DFT results

crystal; space group; method; result
GeSi2Te5; P-1; r2SCAN+rVV10; "cell volume V 530.2 Å³; number of atoms in the cell 16"
ZnAlPSe; R3m; r2SCAN; unit-cell volume (hexagonal axes, 12 atoms) 257.9 Å³
monoclinic ordered Hg0.25Zn0.75Se0.25Te0.5S0.25; Pm; HSE06; cell volume V (8 atoms) 211.2 Å³
orthorhombic Al6Mn5; Immm; PET-OMat-S (machine-learned potential); unit cell volume (Z = 2) 303.8 Å³
triclinic TlAgCuNa3As2; P1; r2SCAN; "volume of the unit cell 182.2 Å³; number of formula units Z 1; volume per atom 22.77 Å³"
triclinic Cu2AsBr5; P1; r2SCAN+rVV10; "cell volume 228.7 Å³; number of formula units Z 1"
TiSe; P63/mmc; r2SCAN; "volume of the unit cell 68.76 Å³; number of formula units Z 2"
tetragonal PtVTi2; P4/mmm; LDA; "cell volume 57.42 Å³; number of formula units Z 1"
β′-MoO3; -; r2SCAN+U; "conventional cell volume (Z = 8) 427.8 Å³; volume per atom 13.37 Å³"
orthorhombic AlGaZnLi2S5; C222; r2SCAN+rVV10; "cell volume (40 atoms) 776.4 Å³; volume per atom 19.41 Å³"
orthorhombic AlNi3Fe3Sb; Amm2; PBEsol; cell volume V (16 atoms) 192.0 Å³
Hg2Bi; Fd-3m; PET-OMat-S (machine-learned potential); "volume of the conventional unit cell (Z = 8) 652.7 Å³; volume per atom 27.20 Å³"